Calculated properties

r²SCAN run on Ba4Ag2O (I4/mmm) finished: luminous transmittance T_lum for a 10 nm thin film = 63 %, spectral width of the indefinite-permittivity range = 0.00 eV, mean imaginary part of the interband dielectric function from 800 to 2500 nm = 20
HSE06 run on lanthanum copper nickel oxide La₄CuNiO₈ (C2/m, No. 12) finished: highest Ni on-site moment magnitude within atom-centered spheres = 1.62 Bohr magnetons, highest Cu on-site moment magnitude within atom-centered spheres = 0.68 Bohr magnetons
r²SCAN run on calcium gold germanide CaAu₂Ge₂ (I4/mmm, No. 139), Ge(3d) photoemission peak, reference: germanium, in space group 227 finished: BE relative to E_F = 29.14 eV, shift in binding energy = -0.22 eV, core-level shift excluding final-state screening = 0.12 eV, final-state relaxation component of ΔBE = -0.34 eV
r²SCAN run on Gd₂SiO₄Te (Pbcm, No. 57), 155Gd Mössbauer effect finished: mean IS (vs. SmPd₃ source) = 0.63 mm/s